First-principles data

| Formula | Symmetry | System | Theory | Remark | Result |
|---|---|---|---|---|---|
| Hf4N5 | C2/m | (201) surface | the study of adsorption in HSE06 (starting from r2SCAN's structures) | - | DFT-HSE06 adsorption energy of atomic hydrogen -0.364 eV |
| cerium uranium vanadium oxide (CeUVO6) | P-31c | - | r2SCAN+U | - | magnitude of the spin contribution to the cerium magnetic moment in the presence of SOC 0.93 Bohr magnetons; magnitude of the spin contribution to the vanadium magnetic moment in the presence of SOC 1.47 Bohr magnetons; net spin magnetic moment including spin–orbit interaction 2.97 μB per formula unit |
| Zr2RuZn intermetallic | P4/mmm | - | r2SCAN | - | 450 nm reflectance 50 %; 550 nm reflectance 56 %; 633 nm reflectance 56 %; 650 nm reflectance 57 % |
| Li3MnSbO6 | C2 | - | r2SCAN+U | - | magnitude of the spin contribution to the manganese magnetic moment in the presence of SOC 2.63 Bohr magnetons |
| La3AuSiSe7 | P63 | - | r2SCAN+rVV10 | - | volume per atom 26 Å^3/atom |
| molybdenum gallium carbide (Mo2Ga2C) | P63/mmc | T = 300 K | r2SCAN | - | median mean free path Λ of thermal energy carriers 24 nm; median phonon group velocity (heat-carrying modes) 2.6 km/s; median phonon lifetime (heat-carrying modes) 11 ps |
| Ga5NPAs3 | Cm | at 8 GPa | HSE06 | - | volume per atom 18 Å^3/atom |
| niobium tin sulfide (Nb2Sn3S10) | C2/m | [010]–[100] shear strain: +1.5% | PBE0 | doubtful: the cells may differ in a second way, such as a distortion that only some of them made, so their differences needn't come from the stated change | calculated bandgap 1.4 eV |